Calculated properties

With r2SCAN, we obtain for Cs4Au2Cl (cesium gold chloride) (space group Fdd2) a distance to the convex hull of 60 meV/atom, a cohesion energy of 2.35 eV per atom, a ρ of 4.26 g/cm3 and a formation energy E_f calculated with spin–orbit coupling (SOC) of -0.765 eV per atom.

With HSE06, we obtain for C5H5AgClN3O3 (space group P21212) a calculated E_g^dir of 3.75 eV and a calculated band gap with SOC of 3.70 eV.

With r²SCAN + spin-orbit coupling, we obtain for InAlTe2 (indium aluminum telluride) (space group I4/mcm) (remark: The undoped crystal's own electrons and holes change the coefficient by 10 μV/K or more up to 10¹⁹ per cm³ at 300 K, up to 10¹⁹ at 600 K and up to 10²⁰ at 900 K, and the second set's often at heavier doping and lower temperature too. Those values hang on the gap, and on giving electrons and holes the same relaxation time. r2SCAN usually makes a gap too narrow. HSE06 gives these bands a gap of 0.18 eV) an undoped conductivity σ divided by scattering time τ at 300 K of 0.44 ×10¹⁸ per Ω m s, an undoped conductivity σ divided by scattering time τ at 600 K of 2.1 ×10¹⁸ per Ω m s and an undoped conductivity σ divided by scattering time τ at 900 K of 4.4 ×10¹⁸ per Ω m s.

With r²SCAN+rVV10, we obtain for Nb2S (niobium sulfide) (space group P4/nmm) an unscreened free-electron (Drude) plasma energy of 3.68 eV, an unscreened plasma energy (minimum over polarisation directions) of 2.24 eV, a lowest plasmon energy of 22.27 eV, a −ε′/ε″ (633 nm) of 0.04, a solar energy absorption of an opaque layer of 41 % and a T_vis of a 10 nm film of 25 %.

Calculations on CeTiAsO2 (space group Cmcm) with r2SCAN yield a site-projected magnetic moment of Ce of 0.75 Bohr magnetons.

With r²SCAN+rVV10, we obtain for Cs2Sn3I8 (cesium tin iodide) (space group C2/m) a distance to the convex hull of 58 meV/atom, a cohesion energy of 2.70 eV per atom, a ρ of 4.24 g/cm3 and a formation energy E_f calculated with spin–orbit coupling (SOC) of -0.868 eV per atom.

With r2SCAN, we obtain for orthorhombic BaGe2 a B_0 of 32 GPa.

With r²SCAN + spin-orbit coupling, we obtain for Ca3Co2Cu2P4 (space group P-3m1) an anisotropy constant K of 0.061 MJ/m³ and a magnetocrystalline energy of 0.036 meV per magnetic atom.